Computed values

According to DFT (PBEsol), YAlO3 in P21/m (remark: without LO-TO splitting) has a highest optical phonon frequency at Γ of 771 cm⁻¹.
According to DFT (PBEsol), GeTaTi in #139 (remark: without LO-TO splitting) has a highest optical phonon frequency at Γ of 275 cm⁻¹.
At the DFT (r2SCAN) level, GaO$_{6}$Tb$_{3}$ in #36 (remark: without LO-TO splitting) shows a highest optical phonon frequency at Γ of 673 cm⁻¹.
At the DFT (PBEsol) level, RbCuS in P63/mmc (remark: without LO-TO splitting) shows a highest optical phonon frequency at Γ of 253 cm⁻¹.
According to PET-MAD-S 1.6 (machine-learned potential), Al$_{2}$La$_{2}$Te in #166 (remark: without LO-TO splitting) has a highest optical phonon frequency at Γ of 340 cm⁻¹.
At the DFT (r2SCAN) level, FNa$_{5}$Nd$_{4}$O$_{16}$Si$_{4}$ in #82 (remark: without LO-TO splitting) shows a highest optical phonon frequency at Γ of 960 cm⁻¹.
According to DFT (r2SCAN), CEuO$_{3}$ in #62 (remark: without LO-TO splitting) has a highest optical phonon frequency at Γ of 1533 cm⁻¹.
At the DFT (r2SCAN) level, O$_{8}$P$_{2}$SrZr in #12 (remark: has imaginary modes; without LO-TO splitting) shows a highest optical phonon frequency at Γ of 1204 cm⁻¹.
At the EAM (force field) level, Ta6W5Mo in Immm (remark: without LO-TO splitting) shows a highest optical phonon frequency at Γ of 216 cm⁻¹.
At the DFT (PBEsol) level, AuCa$_{2}$Pd in #225 (+0.5% biaxial strain in the (110) plane) (remark: without LO-TO splitting) shows a highest optical phonon frequency at Γ of 215 cm⁻¹.
According to DFT (r2SCAN), AgAuP$_{3}$ in #12 (remark: without LO-TO splitting) has a highest optical phonon frequency at Γ of 468 cm⁻¹.
At the DFT (LDA) level, BNi$_{3}$Zr in #221 (remark: without LO-TO splitting) shows a highest optical phonon frequency at Γ of 667 cm⁻¹.
According to r²SCAN+rVV10, As$_{2}$Ge$_{2}$S$_{5}$ in #164 (remark: without LO-TO splitting) has a highest optical phonon frequency at Γ of 314 cm⁻¹.
According to r²SCAN+U+rVV10, Br$_{3}$Fe in #148 (remark: without LO-TO splitting) has a highest optical phonon frequency at Γ of 255 cm⁻¹.
According to DFT (PBEsol), ZnAl4Sb4S in R3m (+1.12% shear strain between [0001] and [1-100]) (remark: without LO-TO splitting) has a highest optical phonon frequency at Γ of 429 cm⁻¹.
According to DFT (PBEsol), C$_{4}$Ge$_{7}$Si in #156 (remark: without LO-TO splitting) has a highest optical phonon frequency at Γ of 828 cm⁻¹.